Calculated properties

crystal; symmetry; case; method; PBEsol equilibrium volume [Å3/atom]; formation energy calculated with the PBEsol functional [eV atom⁻¹]
Y2Ni3Rh; R-3m, rhombohedral; compare: elements; DFT (PBEsol); 15.35; -0.528